Formula, Space group, Case, Functional, Result
tetragonal VReF₆, P4/mmm, transition: Néel, PBE+U linear response, Weiss constant θ from linear-response J_ij -482 K; magnon bandwidth from linear-response theory 132 meV; magnon velocity from linear response 42.9 km/s
low-temperature phase manganese bismuthide, P6₃/mmc, transition: Curie, PBE linear response, Weiss constant θ from linear-response J_ij 778 K; magnon bandwidth from linear-response theory 158 meV
cubic Fe₇Ge, Im3̄m, transition: Curie, PBE linear response, Weiss constant θ from linear-response J_ij 1519 K; magnon bandwidth from linear-response theory 783 meV
CrPaTcO6, P312, transition: Néel, r²SCAN linear response, Weiss constant θ from linear-response J_ij -317 K; magnon bandwidth from linear-response theory 60 meV
hexagonal CsVBr₃, P6₃/mmc, transition: Néel, r²SCAN linear response, Weiss constant θ from linear-response J_ij -346 K
tetragonal LiNi₂FeO₄, I4/mmm, transition: Néel, r²SCAN linear response, Weiss constant θ from linear-response J_ij -467 K; magnon bandwidth from linear-response theory 200 meV; magnon velocity from linear response 40.7 km/s
monoclinic CoFeF₆, P2₁/c, transition: Néel, r²SCAN linear response, Weiss constant θ from linear-response J_ij -512 K; magnon bandwidth from linear-response theory 79 meV; magnon velocity from linear response 24.8 km/s
AgMn2O4, P2/m, transition: Curie, PBE+U linear response, Weiss constant θ from linear-response J_ij 224 K; magnon bandwidth from linear-response theory 75 meV
monoclinic Rb₂Cr₃S₄, Cm, transition: Néel, PBE+U linear response, Weiss constant θ from linear-response J_ij -489 K; magnon bandwidth from linear-response theory 70 meV; magnon velocity from linear response 19.5 km/s